Crystal	Symmetry	System	Method	Remark	Result	experiment
Ni3Sn4	R-3m	-	r2SCAN	-	theoretical energy gap including spin-orbit interaction 0.00 eV	Ni3Sn4 (C2/m): band gap 0 eV (metallic, no gap)
TiSi2O6	Pbca	-	r2SCAN shifted to the HSE06 gap	-	direct optical absorption onset E$_{onset}$ at 1 μm⁻¹ 5.26 eV; theoretical offset of the absorption onset above the band gap 0.08 eV; direct optical absorption onset E$_{onset}$ at 10 μm⁻¹ 5.36 eV; absorption coefficient at 589 nm from direct transitions 0.00 per μm; ideal solar cell efficiency for a 0.5 μm thick absorber with direct absorption only 0.0 %	-
hexagonal SnAt$_{2}$	P6$_{3}$mc	-	r2SCAN+rVV10	-	energy above the convex hull 0.0 meV/atom; mass per unit volume 6.96 g cm⁻³; heat of formation with spin-orbit effects included -0.280 eV/atom	-
InGaAs$_{2}$(100) (P-4m2) [zincblende (110)] on a MgRh$_{2}$O$_{4}$(110) (Fd-3m) substrate	-	-	r2SCAN+rVV10 with HSE06 band edges	-	barrier height for holes going from InGaAs$_{2}$ to MgRh$_{2}$O$_{4}$ 1.36 eV; barrier height for electrons going from MgRh$_{2}$O$_{4}$ to InGaAs$_{2}$ -1.20 eV	-
RbK2BiSe3	P213, No. 198	-	r2SCAN+rVV10	-	number of 4p electrons per rubidium atom in filled states 6.0; Rb 4p-band center vs. VBM (occupied states) -10.37 eV; number of 3p electrons per potassium atom in filled states 6.0; K 3p-band center vs. VBM (occupied states) -12.82 eV; number of 6s electrons per bismuth atom in filled states 1.8; Bi 6s-band center vs. VBM (occupied states) -9.99 eV	-
monoclinic Co$_{3}$Ni	C2/m	-	r2SCAN	-	elastic shear modulus 77.0 GPa; elastic modulus 207 GPa; negative ratio of transverse to axial strain 0.34; mass per unit volume 9.15 g cm⁻³; hydrostatic bulk modulus 218 GPa; Ranganathan–Ostoja-Starzewski anisotropy index 3.9	-
Rb$_{2}$O(100) (Fm-3m) contacted by TiN(100) (Fm-3m)	-	-	r2SCAN+rVV10 with HSE06 band edges	this method failed a lab check: a barrier's change between two metals on one substrate	φ$_{Bn}$ 2.08 eV; φ$_{Bp}$ 0.663 eV	-
orthorhombic IrCuIn$_{2}$	Pmmm	-	r2SCAN	-	electronic DOS in a window of about ±0.2 eV centered on the Fermi energy 0.354 states/eV per atom; mean magnitude of the group velocity on the Fermi surface 6.770 10⁵ m/s; direction-averaged Drude plasma frequency 5.590 eV; orientation-averaged ρλ product 13.16 10⁻¹⁶ Ω m²	-
tetragonal Mn$_{2}$Co$_{2}$IrPtGa$_{2}$	P-4m2	-	r2SCAN	-	position of the reflectivity dip 720 nm; reflectance at the dip 41 %	-
triclinic WMoO$_{6}$ (001) surface	P-1	-	r2SCAN+U	-	surface energy γ 0.34 J m⁻²	-
monoclinic KMnCrCl$_{5}$	C2/c	-	r2SCAN+U+rVV10	-	Bader partial charge averaged over K sites 0.88 e; Bader partial charge averaged over Mn sites 1.41 e; Bader partial charge averaged over Cr sites 1.41 e; Bader partial charge averaged over Cl sites -0.74 e	-
I-42d CuAlSe2(110) on F-43m BeTe(110)	-	-	r2SCAN+rVV10	this method missed its lab check	barrier height for electrons going from BeTe to CuAlSe$_{2}$ -0.65 eV	-
hexagonal YSc$_{2}$B$_{6}$	P6/mmm	-	r2SCAN	-	Y 4d partial density of states at the Fermi level per eV per Y atom 0.55; Sc 3d partial density of states at the Fermi level per eV per Sc atom 0.61; B 2p partial density of states at the Fermi level per eV per B atom 0.13	-
monoclinic WMo$_{2}$Al$_{8}$ (113) surface	C2/m	-	r2SCAN	-	surface energy γ 1.79 J m⁻²	-
orthorhombic Ag$_{2}$GeTe$_{2}$S	Cmc2$_{1}$	H in an interstitial position, defect formation energy minimized over growth conditions	r2SCAN+rVV10 with HSE06 band edges	-	defect formation energy ΔH$_{D}$,q (q = +1, E$_{F}$ = E$_{V}$) 1.16 eV; defect formation energy ΔH$_{D}$,q (q = 0, E$_{F}$ = E$_{V}$) 1.59 eV; defect formation energy ΔH$_{D}$,q (q = -1, E$_{F}$ = E$_{V}$) 1.69 eV	-
tetragonal Sc$_{4}$InN$_{5}$	I4/m	-	r2SCAN	-	electron band mass 0.52 m0	-
orthorhombic yttrium fluoride	Pnma	Tm at the Y position, defect formation energy minimized over growth conditions	r2SCAN with HSE06 band edges	-	defect formation energy ΔH$_{D}$,q (q = 0, E$_{F}$ = E$_{V}$) 0.15 eV	-
non-crystalline HfO$_{2}$	-	Os at the Hf position, mean across sites	HSE06	this method missed its lab check; a learned potential made the glass	vertical trap level above the valence band edge for q = -1 → -2 5.02 eV; E$_{C}$ − E$_{t}$, vertical transition -1 → -2 0.60 eV; vertical trap level above the valence band edge for q = -2 → -1 2.95 eV; E$_{C}$ − E$_{t}$, vertical transition -2 → -1 2.67 eV	-
monoclinic barium triflate	C2/c	-	r2SCAN+rVV10	-	energy above the convex hull 118 meV/atom; cohesive energy per atom 4.61 eV/atom; mass per unit volume 3.12 g cm⁻³	-
cubic Cu$_{3}$BiSe$_{4}$	P-43m	-	r2SCAN	-	average volume per atom 23.4 Å3/atom	-
orthorhombic LaInSnBi	Pmmm	-	r2SCAN+rVV10	-	Bader partial charge averaged over La sites 1.35 e; Bader partial charge averaged over In sites -0.18 e; Bader partial charge averaged over Sn sites -0.52 e; Bader partial charge averaged over Bi sites -0.66 e	-
orthorhombic Ca$_{2}$Al$_{2}$Sn$_{2}$O$_{9}$	Pbcn	Al antisite on the Sn site, defect formation energy minimized over growth conditions	r2SCAN with HSE06 band edges	-	defect formation energy ΔH$_{D}$,q (q = -1, E$_{F}$ = E$_{V}$) 3.43 eV	-
monoclinic AgFeP$_{2}$O$_{7}$	P2$_{1}$/c	-	r2SCAN+U	-	11 component of the elastic stiffness tensor in Voigt notation 182 GPa; 12 component of the elastic stiffness tensor in Voigt notation 67.7 GPa; 13 component of the elastic stiffness tensor in Voigt notation 74.6 GPa; 22 component of the elastic stiffness tensor in Voigt notation 110 GPa; 23 component of the elastic stiffness tensor in Voigt notation 67.4 GPa; 33 component of the elastic stiffness tensor in Voigt notation 163 GPa	-
chalcopyrite zinc silicon phosphide	I-42d	Si antisite on the Zn site, defect formation energy minimized over growth conditions	r2SCAN with HSE06 band edges	-	E$_{form}$ (E$_{F}$ at midgap) 0.82 eV	-